Computed values

[WC] RbCrVCl6 (space group P-31c) (remark: another spin order may be lower): net moment = 6.00 μB/formula unit
[DFT (PBE)] Fe5Co3Ni2 (space group Cmmm, No. 65) (remark: another spin order may be lower): net moment = 20.13 μB/formula unit
[LAK] LaCoGe3 (space group I4mm, No. 107): net moment = 0.00 μB/formula unit
[DFT (r2SCAN)] Li3Ti4Cr2O13 (space group C2/m, No. 12) (remark: another spin order may be lower): net moment = 4.99 μB/formula unit
[DFT (r2SCAN)] chalcopyrite AgAlS2: net moment = 0.00 μB/formula unit
[DFT (r2SCAN)] Hf4TaOs5 (space group P4/mmm, No. 123): net moment = 0.00 μB/formula unit
[DFT (r2SCAN)] CeAg2Si2 (space group I4/mmm, No. 139) (remark: the magnetic order is undecided): net moment = 0.00 μB/formula unit
[DFT (r2SCAN)] Li2LaIn (space group F-43m, No. 216): net moment = 0.00 μB/formula unit
[hybrid DFT (HSE06)] MnNiPtAl (space group F-43m, No. 216) (remark: doubtful: the run may have ended in a false, metastable or unconverged electronic or spin state): net moment = 5.62 μB/formula unit
[r²SCAN+rVV10] Hg2CdTeSe2 (space group Cmc2_1, No. 36): net moment = 0.00 μB/formula unit
[HSEsol] MnTe (space group P6_3/mmc, No. 194) (remark: not the ground state): net moment = 4.63 μB/formula unit
[r²SCAN+rVV10] B2O3-II: net moment = 0.00 μB/formula unit
[DFT (r2SCAN)] SrAuSi3 (space group I4mm, No. 107): net moment = 0.00 μB/formula unit
[r²SCAN+SOC] MgTaCo2 (space group Fm-3m, No. 225) (remark: other calculations of this phase find no net moment): net moment = 1.02 μB/formula unit
[DFT (PBEsol)] Co2PtRh12 (space group I4/m, No. 87) (remark: another spin order may be lower): net moment = 4.38 μB/formula unit
[B3LYP] TiO2 (space group P-3m1, No. 164): net moment = 0.00 μB/formula unit
[rev-vdW-DF2] B9C3F15 (space group R-3, No. 148): net moment = 0.00 μB/formula unit
[DFT (r2SCAN)] NaAgLuF5 (space group Pm, No. 6): net moment = 0.00 μB/formula unit
[optB86b-vdW] SiTeSe (space group P2_1/c, No. 14): net moment = 0.00 μB/formula unit
[r²SCAN+rVV10] CsSrNpCl6 (space group P-31c): net moment = 4.00 μB/formula unit
[PBEsol+SOC] LaMn2Sn2 (space group I4/mmm, No. 139): net moment = 0.00 μB/formula unit
[mBEEF] L12 UIn3: net moment = 0.00 μB/formula unit
[r²SCAN+U] NiFe3O5F (space group C2, No. 5): net moment = 0.00 μB/formula unit
[DFT (r2SCAN)] InB3O6 (space group P63mc): net moment = 0.00 μB/formula unit
[optB86b-vdW] Sr3NbFe2S9 (space group P-3m1, No. 164) (remark: another spin order may be lower): net moment = 6.37 μB/formula unit
[r²SCAN+U] CoIBr (space group Cc): net moment = 0.00 μB/formula unit
[DFT (r2SCAN)] NaLiBa2H6 (space group Fm-3m, No. 225): net moment = 0.00 μB/formula unit
[r²SCAN+rVV10] hexagonal Ge8Sb2Te11: net moment = 0.00 μB/formula unit
[r²SCAN+rVV10] Fe5Co3 (space group Im-3m, No. 229): net moment = 18.89 μB/formula unit
[DFT (r2SCAN)] Ni3HgIn2 (space group P6/mmm, No. 191): net moment = 0.00 μB/formula unit
[hybrid DFT (HSE06)] Ag2CdSiSeS3 (space group Cm, No. 8): net moment = 0.00 μB/formula unit
[DFT (r2SCAN)] MgMnTe2 (space group P-4m2, No. 115): net moment = 0.00 μB/formula unit